Computed values

Ti<sub>2</sub>NbW<sub>3</sub>Al<sub>10</sub> (P4mm) was studied in PET-MAD-S 1.6 (machine-learned potential), where its conventional cell volume equals 247.0 Å³, its number of formula units Z equals 1 and its volume per atom equals 15.44 Å³.
InScO<sub>3</sub> (R3c) was studied in r2SCAN, where its conventional cell volume (hexagonal axes) equals 369.2 Å³ and its number of atoms in the cell equals 30.
Within r2SCAN, Sc<sub>17</sub>IrMo<sub>3</sub>O<sub>36</sub> (P1) is found to have a conventional cell volume (Z = 1) of 643.0 Å³.
Within r2SCAN+rVV10, SrPd3O4 (Pm-3n) is found to have a conventional cell volume of 197.6 Å³ and a number of formula units Z of 2.
Within r2SCAN, LuZnSi (P63/mmc) is found to have a conventional cell volume of 219.2 Å³ and a number of formula units Z of 4.
Y<sub>2</sub>Cu<sub>2</sub>Ge (C2/m) was studied in PET-OMAD-S (machine-learned potential), where its conventional cell volume equals 188.7 Å³ and its number of formula units Z equals 2.
Within HISS, AgSn4 (I4/mmm) is found to have a conventional cell volume of 248.6 Å³, a number of atoms in the cell of 10 and a volume per atom of 24.86 Å³.
Within LDA, SrHfO<sub>3</sub> (Ima2) is found to have a conventional cell volume (Z = 4) of 287.6 Å³.
Within PET-OMat-S (machine-learned potential), Zr3Ir2PdAl3 (P-62m) is found to have a conventional cell volume (9 atoms) of 158.9 Å³.
Within PET-MAD-S 1.6 (machine-learned potential), FrKAgAuTe2 (P3m1) is found to have a conventional cell volume of 210.0 Å³ and a number of atoms in the cell of 6.
Within SevenNet-l3i5 (machine-learned potential), CaCo<sub>2</sub>As<sub>2</sub> (I4/mmm) is found to have a conventional cell volume (Z = 2) of 166.5 Å³ and a volume per atom of 16.65 Å³.
Within HISS+SOC, V<sub>3</sub>Sb (Cmcm) is found to have a conventional cell volume (16 atoms) of 240.2 Å³.
Within r2SCAN+U, FeScO<sub>3</sub> (R-3) is found to have a conventional cell volume (hexagonal axes, Z = 6) of 328.8 Å³.
Within PBEsol, TiNiGeV (Pmn2<sub>1</sub>) is found to have a conventional cell volume of 107.2 Å³ and a number of formula units Z of 2.
In2AsP (P-4m2) was studied in HSEsol, where its conventional cell volume equals 105.1 Å³ and its number of formula units Z equals 1.
Within PBEsol, Ba<sub>2</sub>SrSc (Pmmm) is found to have a conventional cell volume (Z = 1) of 173.6 Å³.